- MgRh3C in Pm-3m: r2SCAN unscreened free-electron (Drude) plasma energy 4.29 eV, absorptance averaged over the solar spectrum in the opaque limit 43 %, daylight transmittance of a 10 nm film 18 %, mean imaginary part of the interband dielectric function from 800 to 2500 nm 22
- monoclinic CsKNbSe2S in C2/m, #12: HSE06 calculated minimum direct band gap 2.02 eV, bandgap calculated with spin–orbit coupling (SOC) 1.74 eV
- monoclinic Mg4ZnO5 in C2/m, #12, point defect O_i, under the most favorable growth conditions for the defect: r2SCAN with HSE06 band edges E_form at the VBM (q = 0) 3.58 eV, E_form at the VBM (q = -1) 7.94 eV, E_form at the VBM (q = -2) 12.12 eV
- tetragonal LaYGe in I4/mmm, #139: r2SCAN ω_p 2.25 eV, RMS Fermi velocity 3.00 ×10⁵ m/s, ρλ 30.6 ×10⁻¹⁶ Ω m², minimum plasma frequency 1.13 eV, Drude plasma energy (maximum over directions) 2.63 eV, ρλ along the most favorable axis 22.4 ×10⁻¹⁶ Ω m²
- trirutile-type magnesium bismuthate, temperature: 300, grain: 50: Boltzmann equation in PET-MAD, on a structure that the potential relaxed and DFT didn't direction-averaged κ_L for 50 nm grains at 300 K from the phonon BTE with an MLIP 5.79 W/(m·K)
- rhombohedral Ca2Rh3P in R-3m, #166, point defect V_Rh[0], simulation box of 24 atoms: HSE06 density of states within about 0.4 eV of the Fermi energy 0.349 states/eV per atom
- MgPt2Ga in I4/mmm: WC volume 14.9 A^3/atom
- BiSbTe3 in P2/m: HSE06+SOC undoped electrical conductivity over relaxation time along the best-conducting direction at 300 K 0.41 ×10¹⁸ per Ω m s, undoped electrical conductivity over relaxation time along the best-conducting direction at 600 K 3.5 ×10¹⁸ per Ω m s, undoped electrical conductivity over relaxation time along the best-conducting direction at 900 K 8.2 ×10¹⁸ per Ω m s, undoped electrical conductivity over relaxation time along the second principal axis at 300 K 0.37 ×10¹⁸ per Ω m s, undoped electrical conductivity over relaxation time along the second principal axis at 600 K 3.2 ×10¹⁸ per Ω m s, undoped electrical conductivity over relaxation time along the second principal axis at 900 K 7.7 ×10¹⁸ per Ω m s